Computed values

compound	symmetry	method	magnetic anisotropy ΔE [meV per magnetic atom]
monoclinic manganese scandium sulfide MnSc2S4	C2/m, #12	r2SCAN with spin–orbit coupling	0.057